First-principles data

W<sub>2</sub>RuCu in I4/mmm, #139, using the Ta<sub>2</sub>RuCu cell parameters by r2SCAN → resistivity times mean free path, ρλ (in the basal plane) 8.623 10⁻¹⁶ Ω m², resistivity times mean free path, ρλ (along c) 10.04 10⁻¹⁶ Ω m²
B11 ZrAg, at 12 GPa by r2SCAN → resistivity times mean free path, ρλ (in the basal plane) 11.32 10⁻¹⁶ Ω m², resistivity times mean free path, ρλ (along c) 15.36 10⁻¹⁶ Ω m²
SrMgSi in P-6m2, #187, using the SrAlSi cell parameters by r2SCAN → resistivity times mean free path, ρλ (in the basal plane) 40.26 10⁻¹⁶ Ω m², resistivity times mean free path, ρλ (along c) 70.60 10⁻¹⁶ Ω m²
B2 YZn in Pm-3m, #221, under biaxial strain of +2% in the (001) plane by r2SCAN → resistivity times mean free path, ρλ (in the basal plane) 11.27 10⁻¹⁶ Ω m², resistivity times mean free path, ρλ (along c) 12.09 10⁻¹⁶ Ω m², energy relative to the unstrained cell 5.897 meV/atom, mean in-plane stress, positive in tension 2.144 GPa
Ti<sub>2</sub>Cd in I4/mmm, #139 by r2SCAN → resistivity times mean free path, ρλ (in the basal plane) 16.07 10⁻¹⁶ Ω m², resistivity times mean free path, ρλ (along c) 30.55 10⁻¹⁶ Ω m²
TaMo<sub>2</sub> in I4/mmm, #139 by r2SCAN → resistivity times mean free path, ρλ (in the basal plane) 8.751 10⁻¹⁶ Ω m², resistivity times mean free path, ρλ (along c) 10.63 10⁻¹⁶ Ω m²
D022 TiAl<sub>3</sub>, under biaxial strain of +1.5% in the (001) plane by PBEsol → resistivity times mean free path, ρλ (in the basal plane) 14.16 10⁻¹⁶ Ω m², resistivity times mean free path, ρλ (along c) 14.59 10⁻¹⁶ Ω m², energy relative to the unstrained cell 5.989 meV/atom, mean in-plane stress, positive in tension 3.799 GPa
AlB2-type YB2 in P6/mmm by r2SCAN → resistivity times mean free path, ρλ (in the basal plane) 11.12 10⁻¹⁶ Ω m², resistivity times mean free path, ρλ (along c) 15.21 10⁻¹⁶ Ω m²